Computed values

Crystal & Space group & Case & Functional & Remark & Result \\
\hline
Pt4In & - & (100)-oriented slab, ≈9-Å-thick layer, film plane {310} in the underlying cubic frame & DFT (r2SCAN) & - & work function 5.01 eV \\
LaRuGa3 & I4mm, no. 107 & - & PBEsol+DMFT & - & calculated band gap 0.00 eV \\
LaBiCu2O2Se2 & P4mm & self-trapped electron & DFT (r2SCAN) & no self-trapped carrier was found & trapping energy 0.00 eV \\
YAuGa5 & P4/mmm & - & DFT (r2SCAN) & - & nearest neighbours (Au–Ga) 2.64 Å; nearest neighbours (Ga–Ga) 2.89 Å; nearest neighbours (Y–Ga) 2.98 Å \\
Rb4K2BiSb & P-6m2, no. 187 & - & r²SCAN+rVV10 & - & electron mass (in the ab plane) 0.16 m_e; electron mass (along c) 0.13 m_e \\
SrMgSbF & P4/nmm, no. 129 & T/K = 300 & DFT (r2SCAN) & - & lattice thermal conductivity within one 100 nm grain (a) 2.9 W/(m K); lattice thermal conductivity within one 100 nm grain (b) 2.9 W/(m K); lattice thermal conductivity within one 100 nm grain (c) 1.4 W/(m K) \\
RbCoPuCl6 & P312, no. 149 & - & r²SCAN+U & - & nearest neighbours (Co–Cl) 2.48 Å; nearest neighbours (Pu–Cl) 2.73 Å; nearest neighbours (Rb–Cl) 3.30 Å \\
CaAg2RuF8 & P2/m, no. 10 & - & DFT (r2SCAN) & - & calculated band gap 0.82 eV \\